Computed values

Compound  Space group  System  Method  Result
Zr2TiNbN4 (zirconium titanium niobium nitride)  P3m1  -  HISS  calculated E_gap 0.00 eV
P-3m1 BaMg2As2 (0001) with a Fm-3m barium fluoride (111) overlayer  -  -  r2SCAN+rVV10 with HSE06 band edges  valence band offset of BaF2 with respect to BaMg2As2 -6.18 eV; conduction band offset of BaF2 with respect to BaMg2As2 1.08 eV
InP/In0.875Ga0.125P on InP(001)  -  -  HSE06 + spin-orbit coupling  conduction band offset of In0.875Ga0.125P with respect to InP 0.008 eV; valence band offset of InP with respect to In0.875Ga0.125P -0.047 eV; calculated energy gap of InP 1.384 eV; calculated energy gap of In0.875Ga0.125P 1.345 eV
LuPdAs (lutetium palladium arsenide)  P-62m  holes in the valence band  HSE06 + spin-orbit coupling  Seebeck coefficient α for a doping density of 1e+18/cm³ at room temperature -6 μV K⁻¹; Seebeck coefficient α for a doping density of 1e+19/cm³ at room temperature -6 μV K⁻¹; Seebeck coefficient α for a doping density of 1e+20/cm³ at room temperature -1 μV K⁻¹; Seebeck coefficient α for a doping density of 1e+21/cm³ at room temperature 23 μV K⁻¹